Computed values

According to r2SCAN, L12 Pd3Cr has a reflectivity for light of wavelength 450 nm of 58 %, a reflectivity for light of wavelength 550 nm of 55 %, a reflectivity for light of wavelength 633 nm of 67 % and a reflectivity for light of wavelength 650 nm of 70 %.
According to r²SCAN shifted to the HSE06 gap + SOC, SrK6I8 [Fm-3m, #225] has a direct absorption edge (α = 10 μm⁻¹) of 5.56 eV, an α_direct at λ = 589 nm of 0.00 per μm and an ideal solar cell efficiency η (thickness L = 0.5 μm, direct absorption) of 0.0 %.
At the r2SCAN level, the (010) surface of AuGe4 [Ccce] (another cut) shows a vacuum work function of 4.62 eV.
According to r2SCAN, Ca4Ga2Ge5 [P2/m] has a Ga–Ga nearest-neighbor distance of 2.37 Å, a shortest Ga–Ge bond length of 2.45 Å, a Ge–Ge nearest-neighbor distance of 2.49 Å and a shortest Ca–Ge bond length of 3.06 Å.
According to r2SCAN, Fe3Se4 [Fd-3m] (remark: not the ground state; doubtful) has a VRH shear modulus G of 22.00 GPa, an E_VRH of 59.72 GPa, a c11 of 92.49 GPa, a c12 of 58.52 GPa, a c44 of 26.15 GPa and a VRH Poisson's ratio of 0.357.
According to r2SCAN, GaCoCu2 [P4/mmm, #123] has a Cu 3d PDOS per atom integrated over occupied states of 9.7, a mean energy of the filled copper 3d states measured from the Fermi level of -3.46 eV, a Co 3d PDOS per atom integrated over occupied states of 7.8, a mean energy of the filled cobalt 3d states measured from the Fermi level of -2.75 eV, a Ga 4s PDOS per atom integrated over occupied states of 1.3 and a mean energy of the filled gallium 4s states measured from the Fermi level of -7.48 eV.
At the SevenNet-l3i5 (machine-learned potential) level, Al3Co [P-3m1, #164] shows a lowest zone-centre optic mode frequency (negative when imaginary) of 99.29 cm-1.
According to r2SCAN, Ga4IrRh3Ca2 [P-4m2, #115] has an elastic modulus c11 of 166 GPa, an elastic modulus c12 of 80.6 GPa, an elastic modulus c13 of 103 GPa, an elastic modulus c33 of 158 GPa, an elastic modulus c44 of 30.9 GPa and an elastic modulus c66 of 36.5 GPa.